According to PBEsol, at 300 K with vibrations, Zn<sub>5</sub>Be<sub>4</sub>Fe<sub>3</sub>Si<sub>6</sub>O<sub>24</sub> (P1) has a V(300 K) from PBEsol including phonons of 11.20 Å³/atom.